DFT results

compound  space group  case  functional  remark  result
TaAl  P6₃/mmc, #194  neutral Ta-site vacancy, 36-atom cell, Ta-rich  SCAN+rVV10  doubtful: it includes the strain energy of another functional's geometry  defect formation enthalpy ΔH_f 3.49 eV
TaO(AsO₄)  P4/n, #85  holes  HSE06 + spin-orbit coupling  -  Seebeck coefficient (1e+18 cm⁻³ doping, 600 K) 852 μV K⁻¹; Seebeck coefficient (1e+19 cm⁻³ doping, 600 K) 654 μV K⁻¹; Seebeck coefficient (1e+20 cm⁻³ doping, 600 K) 456 μV K⁻¹; Seebeck coefficient (1e+21 cm⁻³ doping, 600 K) 259 μV K⁻¹
Mg₃Ta₆O₁₁  P-3m1, #164  n-type carriers  r2SCAN + spin-orbit coupling  The undoped crystal's own electrons and holes change the coefficient by 10 μV/K or more up to 10¹⁹ per cm³ at 600 K and up to 10²⁰ at 900 K, and the second set's often at heavier doping and lower temperature too. Those values hang on the gap, and on giving electrons and holes the same relaxation time. r2SCAN usually makes a gap too narrow. HSE06 gives these bands a gap of 1.17 eV  (PF/τ)_max (300 K) 14 ×10¹⁰ W/(m K² s); (PF/τ)_max (600 K) 24 ×10¹⁰ W/(m K² s); (PF/τ)_max (900 K) 29 ×10¹⁰ W/(m K² s)
AlInN₂(010) [wurtzite (10-10)] on top of Cr₂O₃(01-12)  -  -  r2SCAN+rVV10 with HSE06 band edges  -  VBO (AlInN₂ relative to Cr₂O₃) 0.251 eV; CBO (AlInN₂ relative to Cr₂O₃) -1.78 eV
Pb₂MnReO₆  I4mm, #107  -  r2SCAN+U  -  magnitude of the Mn spin magnetic moment with spin-orbit coupling 4.01 μ_B; magnitude of the Re spin magnetic moment with spin-orbit coupling 0.32 μ_B
Ti₄Co₃IrAs₄  P-43m, #215  -  r2SCAN meta-GGA  -  computed minimum direct band gap 1.060 eV
Ge₄SSe₃  Pm, #6  +2% uniaxial strain along [010], other dimensions held  rev-vdW-DF2  doubtful  conduction-band effective mass 0.26 mₑ
Y₂AuAl  Amm2, #38  -  r2SCAN meta-GGA  -  main component V_zz of the EFG tensor at Al 2.06 ×10²¹ V/m²; asymmetry parameter of the electric field gradient at Al 0.31; magnitude of C_Q(Al) 7.29 MHz; highest nuclear quadrupole resonance frequency of aluminum 2.15 MHz
SiSb₂Se₄  R-3m, #166  on the lattice of SiSb2Te4  HSE06 hybrid DFT  doubtful: a control may not isolate what it is meant to, or may not be quite as described  computed minimum direct band gap 1.049 eV
AuBi₂Sb₂  C2/m, #12  -  r2SCAN+rVV10  -  avg. Bader charge (Au) -0.62 e; avg. Bader charge (Bi) 0.18 e; avg. Bader charge (Sb) 0.13 e
CdSiN2  I-42d  -0.75% biaxial strain in the (001) plane  r2SCAN meta-GGA  -  energy relative to the unstrained structure 0.984 meV atom⁻¹; average in-plane stress (σ_xx + σ_yy)/2 (tensile > 0) -1.679 GPa
InAsTe₃(100)  P2₁/m, #11  -  r2SCAN meta-GGA  -  WF 4.72 eV
HfZr₃Co₂  Fmm2, #42  -  r2SCAN meta-GGA  -  C44 11.6 GPa; C55 34.8 GPa; C66 35.4 GPa
Ca₄HgPb₂  R-3m, #166  -  DFT (PBEsol)  -  ΔE_f -0.60 eV/atom
BaAg₂S₂  P-3m1, #164  S self-interstitial, in the growth that favours it most  r2SCAN with HSE06 band edges  -  formation energy at the VBM for charge state 0 1.35 eV; formation energy at the VBM for charge state -1 3.26 eV; formation energy at the VBM for charge state -2 4.81 eV
Ta₅CrFe₄  P4/mmm, #123  -  r2SCAN meta-GGA  -  DOS at E_F with SOC 0.59 per eV per atom; cohesive energy with SOC 5.99 eV/atom